DFT results

* Sc₅SbTe₄ (Immm): r2SCAN+rVV10 E_hull 57 meV/atom, E_coh per atom 4.66 eV atom⁻¹, total DOS at the Fermi energy 0.66 per eV per atom, unrenormalized Sommerfeld coefficient γ0 15.4 mJ/(mol K²), theoretical density 5.66 g/cm3, ΔEf with SOC -1.267 eV atom⁻¹